First-principles data

We ran r2SCAN meta-GGA on LiNbF6 (R-3) and found that its cell volume (hexagonal axes, 24 atoms) is 319.2 Å³.
When BaReO4F (C2/m) is calculated with r2SCAN meta-GGA, the conventional cell volume is 576.0 Å³, the number of formula units Z is 4 and the volume per atom is 20.57 Å³.
When PdCl2 (Cmcm) is calculated with r²SCAN+rVV10, the unit cell volume (Z = 4) is 274.9 Å³.
When chalcopyrite CuAlSe2 (I-42d) is calculated with HSE06 hybrid DFT, the volume of the unit cell is 351.0 Å³, the number of formula units Z is 4 and the volume per atom is 21.93 Å³.
When Li2AlInTe4 (I-4) is calculated with MACE-MPA-0 (machine-learned potential), the cell volume is 511.3 Å³, the number of formula units Z is 2 and the volume per atom is 31.96 Å³.
When Sc6SnGeTe4 (C2/m) is calculated with r2SCAN meta-GGA, the unit cell volume is 598.7 Å³ and the number of atoms in the cell is 24.
We ran r²SCAN+D4 on Cd3Te2Cl2 (I213) and found that its volume of the unit cell (28 atoms) is 811.7 Å³ and its volume per atom is 28.99 Å³.
When BaAlP2O8 (P-3m1) is calculated with MACE-MPA-0 (machine-learned potential), the volume of the conventional unit cell (Z = 1) is 170.7 Å³.
We ran SCAN+rVV10 on Lu3ZnN (P4/mmm) (remark: doubtful: the cell isn't fully relaxed) and found that its unit cell volume (5 atoms) is 92.48 Å³.
When Co10Ge3O16 (R-3m) is calculated with r²SCAN+U+rVV10, the volume of the conventional unit cell (hexagonal axes, Z = 3) is 883.9 Å³.
When Ba2SrScO6 (Fm-3m) is calculated with r2SCAN meta-GGA, the cell volume is 678.7 Å³, the number of atoms in the cell is 40 and the volume per atom is 16.97 Å³.
We ran HSE06+D3 on Bi4Sb2Se3 (P-3m1) and found that its volume of the unit cell (Z = 1) is 255.0 Å³.
When Tl2MgSnTe4 (I-42m) is calculated with r²SCAN+rVV10, the cell volume V is 521.6 Å³ and the number of atoms in the cell is 16.
When EuPt4Sn4 (P6_3/mmc) is calculated with PBE+U, the unit cell volume (Z = 2) is 407.5 Å³ and the volume per atom is 22.64 Å³.
When Y2Zn2InH2 (P4bm) is calculated with r2SCAN meta-GGA, the conventional cell volume (Z = 2) is 232.0 Å³.
We ran r2SCAN meta-GGA on Zn3S2Te (P6_3mc) and found that its unit-cell volume is 269.0 Å³, its number of atoms in the cell is 12 and its volume per atom is 22.42 Å³.
When Sn4S5Se3 (R3m) is calculated with DFT-LDA, the unit cell volume (hexagonal axes) is 852.7 Å³ and the number of formula units Z is 3.
We ran HSE06 hybrid DFT on MgHg2ZnTe4 (P-4m2) and found that its unit-cell volume is 266.1 Å³, its number of formula units Z is 1 and its volume per atom is 33.27 Å³.
We ran r²SCAN+U on Ba2CuZnFe2F14 (C2/c) and found that its volume of the unit cell (Z = 4) is 1050 Å³.
When K2Ac2RhO7 (R-3c) is calculated with r2SCAN meta-GGA, the volume of the conventional unit cell (hexagonal axes, Z = 6) is 1122 Å³ and the volume per atom is 15.59 Å³.
We ran r2SCAN meta-GGA on Ca8Au2Sn (C2/m) and found that its volume of the conventional unit cell (22 atoms) is 702.7 Å³.
We ran mBEEF on YScCSe (P6_3mc) and found that its cell volume is 147.6 Å³ and its number of formula units Z is 2.
When PtCoNi2Ge2 (P4mm) is calculated with MACE-MPA-0 (machine-learned potential), the conventional cell volume (Z = 1) is 79.19 Å³.
We ran rMS-RPBEl on K2InBr5 (C2) and found that its unit-cell volume (Z = 2) is 757.5 Å³.
We ran DFT-LDA on Al5P2As2Sb (I-4m2) and found that its unit-cell volume (20 atoms) is 452.9 Å³.
When FeNiP6 (C2/m) is calculated with r2SCAN meta-GGA, the unit cell volume is 462.1 Å³ and the number of formula units Z is 4.
We ran r2SCAN meta-GGA on Pd4S (P-421c) and found that its conventional cell volume is 149.0 Å³ and its number of formula units Z is 2.
When Cu6AlGe (P4/mmm) is calculated with HSE06 hybrid DFT, the unit cell volume is 100.7 Å³ and the number of formula units Z is 1.
We ran N12 on Sc2Cu3In2 (R-3m) and found that its conventional cell volume (hexagonal axes, Z = 3) is 377.3 Å³.
We ran HSE06 hybrid DFT on Rb2NaLiTe2 (P-4m2) and found that its unit cell volume is 211.8 Å³ and its number of formula units Z is 1.
When Cd3SeTe2 (P-3m1) is calculated with DFT-LDA, the unit cell volume is 149.9 Å³ and the number of atoms in the cell is 6.
When Cs2InBiI6 (R3) is calculated with DFT-LDA (remark: doubtful), the volume of the unit cell (hexagonal axes, 30 atoms) is 1344 Å³ and the volume per atom is 44.81 Å³.